With r2SCAN+rVV10, we obtain for Na2TlYBr6 [R3] a mean Bader basin volume (Na) of 9.6 Å³, a mean Bader basin volume (Tl) of 32.9 Å³, a mean Bader basin volume (Y) of 14.9 Å³ and a mean Bader basin volume (Br) of 41.9 Å³.

With r2SCAN+U, we obtain for AgCoTeO₆ [Cc, monoclinic] a mean Bader basin volume (Ag) of 15.1 Å³, a mean Bader basin volume (Co) of 6.7 Å³, a mean Bader basin volume (Te) of 8.8 Å³ and a mean Bader basin volume (O) of 12.3 Å³.

With DFT-r2SCAN, we obtain for Hf₇AuC₅ (hafnium gold carbide) [Cmcm, orthorhombic] a mean Bader basin volume (Hf) of 12.6 Å³, a mean Bader basin volume (Au) of 27.3 Å³ and a mean Bader basin volume (C) of 14.4 Å³.

Calculations on Mg3Rh2Al7 [C2/c] with DFT-r2SCAN yield a mean Bader basin volume (Mg) of 6.7 Å³, a mean Bader basin volume (Rh) of 38.6 Å³ and a mean Bader basin volume (Al) of 16.5 Å³.

Calculations on the Sr-Ir-Cu-Al compound Sr₂IrCuAl₄ [Amm2, orthorhombic] with DFT-r2SCAN yield a mean Bader basin volume (Sr) of 20.4 Å³, a mean Bader basin volume (Ir) of 40.7 Å³, a mean Bader basin volume (Cu) of 27.8 Å³ and a mean Bader basin volume (Al) of 16.3 Å³.

Calculations on In₂Se₃ (indium selenide) [Imm2, orthorhombic] with r2SCAN+rVV10 yield a mean Bader basin volume (In) of 21.0 Å³ and a mean Bader basin volume (Se) of 34.4 Å³.

Calculations on K₂YAcSe₄ (potassium yttrium actinium selenide) [P2/m, monoclinic] with r2SCAN+rVV10 yield a mean Bader basin volume (K) of 21.8 Å³, a mean Bader basin volume (Y) of 15.9 Å³, a mean Bader basin volume (Ac) of 25.4 Å³ and a mean Bader basin volume (Se) of 41.4 Å³.

With DFT-r2SCAN, we obtain for the Y-Ag-Zn compound Y₂Ag₃Zn [Fmmm, orthorhombic] a mean Bader basin volume (Y) of 16.7 Å³, a mean Bader basin volume (Ag) of 25.0 Å³ and a mean Bader basin volume (Zn) of 20.1 Å³.

Calculations on Mg₁₄FeCrO₁₆ (magnesium iron chromium oxide) [Pmmm, orthorhombic] with r2SCAN+U yield a mean Bader basin volume (Mg) of 4.5 Å³, a mean Bader basin volume (Fe) of 9.1 Å³, a mean Bader basin volume (Cr) of 9.2 Å³ and a mean Bader basin volume (O) of 13.9 Å³.

Calculations on RaVSeS₂ [Amm2, orthorhombic] with r2SCAN+rVV10 yield a mean Bader basin volume (Ra) of 29.4 Å³, a mean Bader basin volume (V) of 9.1 Å³, a mean Bader basin volume (Se) of 28.6 Å³ and a mean Bader basin volume (S) of 26.2 Å³.

With r2SCAN+rVV10, we obtain for C₈H₆ClFO₃ [P2₁, monoclinic] a mean Bader basin volume (C) of 9.3 Å³, a mean Bader basin volume (H) of 4.7 Å³, a mean Bader basin volume (O) of 16.7 Å³, a mean Bader basin volume (Cl) of 29.9 Å³ and a mean Bader basin volume (F) of 16.0 Å³.

Calculations on the Ba-Sr-Ga compound Ba₂SrGa₂ [Immm, orthorhombic] with DFT-r2SCAN yield a mean Bader basin volume (Ba) of 32.7 Å³, a mean Bader basin volume (Sr) of 27.2 Å³ and a mean Bader basin volume (Ga) of 44.1 Å³.

Calculations on the Zr-Pd-Pt compound Zr₄Pd₃Pt [Pm, monoclinic] with DFT-r2SCAN yield a mean Bader basin volume (Zr) of 14.4 Å³, a mean Bader basin volume (Pd) of 22.9 Å³ and a mean Bader basin volume (Pt) of 25.7 Å³.

With r2SCAN+rVV10, we obtain for C₄H₄BrCuO₄PS [P2₁/c, monoclinic] a mean Bader basin volume (Br) of 34.9 Å³.

Calculations on Sc3Ti2TaN6 [C2/m] with DFT-r2SCAN yield a mean Bader basin volume (Sc) of 8.6 Å³, a mean Bader basin volume (Ti) of 8.0 Å³, a mean Bader basin volume (Ta) of 10.5 Å³ and a mean Bader basin volume (N) of 12.3 Å³.

With r2SCAN+rVV10, we obtain for RbBaTaO₄ (rubidium barium tantalum oxide) [P2₁/m, monoclinic] a mean Bader basin volume (Rb) of 27.2 Å³, a mean Bader basin volume (Ba) of 26.5 Å³, a mean Bader basin volume (Ta) of 12.0 Å³ and a mean Bader basin volume (O) of 19.5 Å³.

With DFT-r2SCAN, we obtain for Hf5VFe4 [P4/mmm] a mean Bader basin volume (Hf) of 14.7 Å³, a mean Bader basin volume (V) of 17.4 Å³ and a mean Bader basin volume (Fe) of 17.5 Å³.

With DFT-r2SCAN, we obtain for Sc₂SeS [P6₃/mmc, hexagonal] a mean Bader basin volume (Sc) of 11.0 Å³, a mean Bader basin volume (Se) of 28.8 Å³ and a mean Bader basin volume (S) of 24.8 Å³.

Calculations on Pd2CuAu [P4/mmm] with DFT-r2SCAN yield a mean Bader basin volume (Pd) of 15.2 Å³, a mean Bader basin volume (Cu) of 11.2 Å³ and a mean Bader basin volume (Au) of 17.5 Å³.

With r2SCAN+rVV10, we obtain for Sc₂BiTe (scandium bismuth telluride) [R3m, rhombohedral] a mean Bader basin volume (Sc) of 13.1 Å³, a mean Bader basin volume (Bi) of 39.9 Å³ and a mean Bader basin volume (Te) of 39.3 Å³.

With r2SCAN+rVV10, we obtain for MnNb₄Te₈ (manganese niobium telluride) [P6₃/mmc, hexagonal] a mean Bader basin volume (Mn) of 12.8 Å³, a mean Bader basin volume (Nb) of 16.2 Å³ and a mean Bader basin volume (Te) of 32.0 Å³.

With DFT-r2SCAN, we obtain for YSc₅As₆ (yttrium scandium arsenide) [C2/m, monoclinic] a mean Bader basin volume (Y) of 14.8 Å³, a mean Bader basin volume (Sc) of 11.2 Å³ and a mean Bader basin volume (As) of 30.7 Å³.

Calculations on the Y-Ag-Au compound Y₂AgAu [Fm-3m, cubic] with DFT-r2SCAN yield a mean Bader basin volume (Y) of 16.3 Å³, a mean Bader basin volume (Ag) of 28.1 Å³ and a mean Bader basin volume (Au) of 32.7 Å³.

Calculations on WMoTe₃Se [P3m1, trigonal] with r2SCAN+rVV10 yield a mean Bader basin volume (W) of 16.5 Å³, a mean Bader basin volume (Mo) of 15.3 Å³, a mean Bader basin volume (Te) of 29.4 Å³ and a mean Bader basin volume (Se) of 26.0 Å³.